r2SCAN+rVV10 predicts that the 121Sb Mössbauer spectrum of lanthanum bismuth antimonide La2BiSb4 [P-4m2] has an average Mössbauer isomer shift (IS) referenced to InSb of -0.57 mm/s. r2SCAN+rVV10 gives the 121Sb Mössbauer spectrum of calcium iridium antimonide Ca2IrSb2 [C2/m] an average Mössbauer isomer shift (IS) referenced to InSb of 1.09 mm/s. DFT (r2SCAN) predicts that the 121Sb Mössbauer spectrum of palladium antimonide Pd20Sb7 [R-3] has an average Mössbauer isomer shift (IS) referenced to InSb of 1.84 mm/s. r2SCAN+rVV10 predicts that the 121Sb Mössbauer spectrum of strontium silver indium antimonide Sr2Ag3InSb4 [P-4m2] has an average Mössbauer isomer shift (IS) referenced to InSb of -0.47 mm/s. DFT (r2SCAN) predicts that the 121Sb Mössbauer spectrum of lanthanum cobalt antimonide La6Co2Sb [Immm] has an average Mössbauer isomer shift (IS) referenced to InSb of 0.93 mm/s. DFT (r2SCAN) predicts that the 121Sb Mössbauer spectrum of uranium ruthenium antimonide URuSb2 [P4/nmm] has an average Mössbauer isomer shift (IS) referenced to InSb of 0.17 mm/s. r2SCAN+rVV10 predicts that the 121Sb Mössbauer spectrum of SrSb3Te6 [P21/m] has an average Mössbauer isomer shift (IS) referenced to InSb of -5.34 mm/s.